Calculated properties

Q: What does DFT-r2SCAN give for the (40-1) face of monoclinic Rh4Fe3 (C2/m)?
A: The E_vac − E_F is 4.79 eV.

Task: estimate the r²SCAN+U result for orthorhombic VP4O12 (Pbcn).
Answer: depth of the other spin channel's band edge below the valence band maximum 0.95 eV and spin splitting between the conduction band edges 0.78 eV

Q: What does DFT-r2SCAN give for BaMgAlSn2 (I-4m2)?
A: The E_f is -0.45 eV atom⁻¹.

Task: estimate the DFT-r2SCAN result for the (211) face of cubic InCu4Ca (F-43m).
Answer: E_surf 1.30 J/m2

Q: What does DFT-r2SCAN give for orthorhombic ZnAg2GeS2Te2 (Fmm2) (on the lattice of Ag2ZnSnS2Te2)?
A: The average nearest-neighbor distance is 2.480 angstrom and the mean bond length between the Ge site and its 4 nearest neighbours is 2.469 angstrom.

Task: estimate the r²SCAN+rVV10 result for monoclinic PaNd2Cs2Se6 (C2/m).
Answer: m*_DOS (electrons) 1.1 m_0, N_C (300 K) 2.7e+19 cm⁻³, energy offset of the next same-spin conduction band 0.03 eV, exchange splitting between the conduction band minima of the two spin channels 0.08 eV, valence band DOS mass 11 m_0 and effective valence band density of states (300 K) 9.8e+20 cm⁻³

Q: What does DFT-r2SCAN give for NbVFe (Imma)?
A: The Nb 4d PDOS at E_F (states/eV/Nb atom) is 0.75, the V 3d PDOS at E_F (states/eV/V atom) is 0.83 and the Fe 3d PDOS at E_F (states/eV/Fe atom) is 0.60.

Task: estimate the GAM result for tetragonal CuCsBr2I (I4/mmm).
Answer: softest optical mode frequency at q = 0 (negative if unstable) -25.47 cm^-1

Q: What does r²SCAN+rVV10 give for monoclinic PaAgTl2S4 (P2/m)?
A: The mean net atomic charge of Tl from Bader analysis is 0.60 e, the mean net atomic charge of Ag from Bader analysis is 0.49 e, the mean net atomic charge of Pa from Bader analysis is 2.30 e and the mean net atomic charge of S from Bader analysis is -1.00 e.

Q: What does r²SCAN with HSE06 band edges give for Ni on Zn's site in brannerite-type ZnV2O6 (C2/m)?
A: The charge-state transition level (+/0) referenced to the VBM is 1.06 eV, the charge-state transition level (+/0) under the CBM is 2.76 eV, the charge-state transition level (0/-) referenced to the VBM is 3.21 eV and the charge-state transition level (0/-) under the CBM is 0.60 eV.

Q: What does DFT-HSE06 give for the (0001) face of trigonal GaInNiF6 (P312) (terminated by half a plane of In over 3 F, from the bulk band edges)?
A: The E_vac − E_VBM is 6.47 eV.

Q: What does DFT-r2SCAN give for orthorhombic BiInSr4 (Pmmn)?
A: The bandgap calculated with spin–orbit coupling (SOC) is 0.00 eV.

Task: estimate the DFT-r2SCAN result for tetragonal Os2YbSi2 (I4/mmm).
Answer: DOS at the Fermi level 1.11 per eV per atom

Task: estimate the DFT-r2SCAN result for tetragonal Al2Cu4Ti3 (I4/mmm).
Answer: E_f -0.22 eV atom⁻¹

Q: What does DFT-r2SCAN give for tetragonal FeMn2B2 (P4/mbm)?
A: The B_0 is 220 GPa.

Task: estimate the DFT-r2SCAN result for LaNi3Cu2 (Cmmm).
Answer: bulk resistivity times mean free path along the axis where the product is largest 17.8 ×10⁻¹⁶ Ω m²

Q: What does DFT-r2SCAN give for orthorhombic ZnAu2Zr (Pmmn)?
A: The mean net atomic charge of Zr from Bader analysis is 1.80 e, the mean net atomic charge of Au from Bader analysis is -1.07 e and the mean net atomic charge of Zn from Bader analysis is 0.35 e.

Task: estimate the MS1 result for tetragonal Cu4S3O (I-42m) (at 7.5 GPa).
Answer: theoretical E_g 0.00 eV

Q: What does r²SCAN+U+SOC give for n-type carriers in hexagonal NiCaO3 (P63mc)?
A: The Seebeck coefficient (1e+18 cm⁻³ doping, 900 K) is -868 μV K⁻¹, the Seebeck coefficient (1e+19 cm⁻³ doping, 900 K) is -673 μV K⁻¹, the Seebeck coefficient (1e+20 cm⁻³ doping, 900 K) is -475 μV K⁻¹ and the Seebeck coefficient (1e+21 cm⁻³ doping, 900 K) is -277 μV K⁻¹.

Q: What does r²SCAN+rVV10 give for cubic BaSe(100) covered by hexagonal V2AlC(0001)?
A: The minimum atom–atom distance between film and substrate is 2.53 angstrom and the interface dipole potential step ΔV is 2.74 eV.

Task: estimate the r²SCAN+rVV10 result for Cmcm Nb2B3(111) on Fm-3m VH2(110).
Answer: work of separation 3.16 J/m2, minimum atom–atom distance between film and substrate 1.63 angstrom and contact potential difference Φ(film) − Φ(substrate) 0.334 eV

Task: estimate the DFT-r2SCAN result for tetragonal ordered Ba0.5Sr0.5MgF4 (I-4).
Answer: EFG tensor eigenvalue V_zz for Ba -4.25 ×10²¹ V/m², asymmetry parameter η of the Ba EFG tensor 0.00, magnitude of C_Q(Ba) 24.3 MHz, Ba NQR frequency ν_NQR (highest line) 12.1 MHz, EFG tensor eigenvalue V_zz for Sr -1.48 ×10²¹ V/m² and asymmetry parameter η of the Sr EFG tensor 0.00

Task: estimate the r²SCAN with HSE06 band edges result for V(Bi) in monoclinic Bi2Ba2O5 (P21/c).
Answer: charge-state transition level (0/-) referenced to the VBM 1.08 eV, charge-state transition level (0/-) under the CBM 1.85 eV, charge-state transition level (2-/3-) referenced to the VBM 1.53 eV and charge-state transition level (2-/3-) under the CBM 1.41 eV

Task: estimate the SCAN result for TiCuAg (P63/mmc) (remark: doubtful: it includes the strain energy of another functional's geometry).
Answer: mixing enthalpy with respect to P6/mmm TiCu2 and P6/mmm TiAg2 25.96 meV/atom

Task: estimate the r²SCAN+U+rVV10 result for triclinic MnHg2CsBr8 (P-1).
Answer: m*_DOS (electrons) 1.5 m_0, N_C (300 K) 4.8e+19 cm⁻³, energy offset of the next same-spin conduction band 2.24 eV, exchange splitting between the conduction band minima of the two spin channels 1.85 eV, hole effective mass m_p* 1.7 m_0 and valence band DOS mass 1.7 m_0

Task: estimate the PET-OMat-S+D3(BJ) (machine-learned potential) result for HgMg3Se3Te (P3m1) (-2.4% biaxial strain in the (11-20) plane).
Answer: softest optical mode frequency at q = 0 (negative if unstable) 20.23 cm^-1

Task: estimate the DFT-r2SCAN result for Y5PtIn2 (Pbam).
Answer: In 5p PDOS per atom integrated over occupied states 2.6 and band center ε_5p − E_F of occupied In states -1.50 eV

Q: What does DFT-r2SCAN give for monoclinic In5Te (Cm)?
A: The EFG tensor eigenvalue V_zz for Te is 7.93 ×10²¹ V/m² and the asymmetry parameter η of the Te EFG tensor is 0.89.

Task: estimate the r²SCAN+SOC result for n-type carriers in cubic IrSbTe (P213) (remark: The undoped crystal's own electrons and holes change the coefficient by 10 μV/K or more up to 10¹⁹ per cm³ at 900 K, and the second set's often at heavier doping and lower temperature too. Those values hang on the gap, and on giving electrons and holes the same relaxation time. r2SCAN usually makes a gap too narrow. HSE06 gives these bands a gap of 1.22 eV).
Answer: peak τ-scaled power factor σS²/τ at room temperature under the constraint abs(S) ≥ 100 μV K⁻¹ 3.7 ×10¹⁰ W/(m K² s)

Q: What does r²SCAN+U give for orthorhombic FeSrNaF6 (P212121)?
A: The magnitude of C_Q(Sr) is 17.4 MHz, the Sr NQR frequency ν_NQR (highest line) is 2.86 MHz, the EFG tensor eigenvalue V_zz for Fe is -1.31 ×10²¹ V/m² and the asymmetry parameter η of the Fe EFG tensor is 0.63.

Q: What does DFT-HSE06 give for N(O)–O(N) in orthorhombic Si2N2O (Cmc21)?
A: The charge-state transition level (+/0) referenced to the VBM is 1.12 eV, the charge-state transition level (+/0) under the CBM is 5.48 eV, the charge-state transition level (0/2-) referenced to the VBM is 5.02 eV and the charge-state transition level (0/2-) under the CBM is 1.59 eV.

Task: estimate the DFT-r2SCAN result for orthorhombic Al5Cu5Sr2 (Amm2).
Answer: V/N 18.3 Å3/atom